First-principles data

Formula & Space group & Theory & Result \\
\hline
Mn3GaN & Pm-3m & r2SCAN & magnetic moment at the Ga site -0.08 μ_B \\
NaCuCrSe3 & #11 & r2SCAN & magnetic moment at the Cu site -0.09 μ_B; magnetic moment at the Cr site 2.85 μ_B \\
TiPdAs & Pnma & r2SCAN & magnetic moment at the Ti site 0.74 μ_B; magnetic moment at the Pd site 0.05 μ_B; magnetic moment at the As site -0.04 μ_B \\
V2CrPd8 & C2/m & r2SCAN & magnetic moment at the V site -1.54 μ_B; magnetic moment at the Cr site 3.40 μ_B \\
Fe2CoP & #82 & r2SCAN & magnetic moment at the Co site 1.33 μ_B; magnetic moment at the P site -0.06 μ_B \\
WCoRu & #46 & r2SCAN & magnetic moment at the W site -0.06 μ_B; magnetic moment at the Co site 0.45 μ_B; magnetic moment at the Ru site 0.14 μ_B \\
Fe4AlGe & Pmc21 & r2SCAN & magnetic moment at the Al site -0.09 μ_B; magnetic moment at the Ge site -0.07 μ_B \\
PaFe4P12 & #204 & r2SCAN & magnetic moment at the Pa site 0.77 μ_B \\
MnCrS4 & #12 & r2SCAN+rVV10 & magnetic moment at the Mn site 3.04 μ_B; magnetic moment at the Cr site 2.52 μ_B \\
GdNb2N4 & #63 & r2SCAN & magnetic moment at the Gd site 6.87 μ_B \\
BaPu2Cl8 & #2 & r2SCAN+rVV10 & magnetic moment at the Pu site 4.74 μ_B \\
GdI3·9H2O & #59 & r2SCAN+rVV10 & magnetic moment at the Gd site 6.91 μ_B \\
ZrCu & #221 & r2SCAN & magnetic moment at the Zr site 0.41 μ_B; magnetic moment at the Cu site 0.10 μ_B \\
C20H30MnN16O4S2 & #2 & r2SCAN+rVV10 & magnetic moment at the Mn site 4.17 μ_B \\
Sc5Sn2Bi & #140 & r2SCAN & magnetic moment at the Sn site -0.03 μ_B; magnetic moment at the Bi site -0.05 μ_B \\
K6TcAs4 & #186 & r2SCAN+rVV10 & magnetic moment at the Tc site 0.61 μ_B \\
RbTiSnCl6 & #5 & r2SCAN+U+rVV10 & magnetic moment at the Ti site 0.83 μ_B \\
Ti4Fe2Ga5 & P2/m & r2SCAN & magnetic moment at the Fe site 1.39 μ_B \\
BaAgVTe3 & #11 & r2SCAN+rVV10 & magnetic moment at the V site 2.17 μ_B \\
ScCoZn3 & P-1 & r2SCAN & magnetic moment at the Sc site -0.12 μ_B; magnetic moment at the Co site 0.78 μ_B \\
TiFe4Cu & #216 & r2SCAN & magnetic moment at the Ti site -1.11 μ_B; magnetic moment at the Fe site 2.60 μ_B; magnetic moment at the Cu site 0.06 μ_B \\
Yb2NpO6 & #136 & r2SCAN+U & magnetic moment at the Yb site 0.93 μ_B; magnetic moment at the Np site -1.07 μ_B \\
UReC2 & Pnma & r2SCAN & magnetic moment at the U site 0.94 μ_B \\
ordered Ta0.8Nb0.2Se2 & #160 & r2SCAN+rVV10 & magnetic moment at the Nb site 0.55 μ_B \\